{"compound": "Rb5ErO4", "space_group": "Pmmn, no. 59", "method": "r2SCAN+rVV10", "unit cell volume (20 atoms) [Å³]": 487.8}
{"compound": "Au7Cu2", "space_group": "C2/m", "method": "r2SCAN", "conventional cell volume (18 atoms) [Å³]": 293.6, "volume per atom [Å³]": 16.31}
{"compound": "TaNbCN", "space_group": "P63mc, no. 186", "method": "r2SCAN+SOC", "volume of the unit cell [Å³]": 89.22, "number of atoms in the cell": 8}
{"compound": "KHf3TiN5", "space_group": "R3m, no. 160", "method": "r2SCAN", "unit cell volume (hexagonal axes, 30 atoms) [Å³]": 374.4, "volume per atom [Å³]": 12.48}
{"compound": "zircon-type yttrium chromate(V)", "method": "r2SCAN", "unit cell volume (Z = 4) [Å³]": 316.1}
{"compound": "Mn6AlGe", "space_group": "P4/mmm, no. 123", "method": "r2SCAN", "conventional cell volume (Z = 1) [Å³]": 111.4, "volume per atom [Å³]": 13.93}
{"compound": "Zn2Ga2S2Se3", "space_group": "P-3m1, no. 164", "method": "SCAN+rVV10", "unit cell volume [Å³]": 189.3, "number of formula units Z": 1}
{"compound": "Mg2SnSiO6", "space_group": "R3, no. 146", "method": "MACE-MPA-0+D3(BJ) (machine-learned potential)", "unit cell volume (hexagonal axes) [Å³]": 303.2, "number of formula units Z": 3, "volume per atom [Å³]": 10.11}